MgRh3Al2 in P4/mmm | r²SCAN | E_hull 6 meV/atom | atomisation energy per atom 5.21 eV per atom | D(EF) 0.20 per eV per atom | unenhanced Sommerfeld coefficient γ 2.88 mJ/(mol K²) | mass density 7.84 g/cm^3
cubic AlCr4Se8 in F-43m | r²SCAN | E_hull 11 meV/atom | atomisation energy per atom 3.74 eV per atom | D(EF) 0.68 per eV per atom | unenhanced Sommerfeld coefficient γ 20.8 mJ/(mol K²) | mass density 5.10 g/cm^3
hexagonal Rb3W2Cl9 in P6_3/mmc | r2SCAN+U+rVV10 | CV at 50 K 151 J/(mol K) | CV at 100 K 244 J/(mol K) | CV at 200 K 311 J/(mol K) | CV at 298 K 330 J/(mol K) | CV at 600 K 344 J/(mol K) | CV at 1000 K 347 J/(mol K)
Ca2Ir4AlSi3 in P-4m2 | r²SCAN | E_hull 26 meV/atom | atomisation energy per atom 6.01 eV per atom | D(EF) 0.36 per eV per atom | unenhanced Sommerfeld coefficient γ 8.5 mJ/(mol K²) | mass density 9.42 g/cm^3 | formation energy per atom including spin-orbit coupling -0.959 eV per atom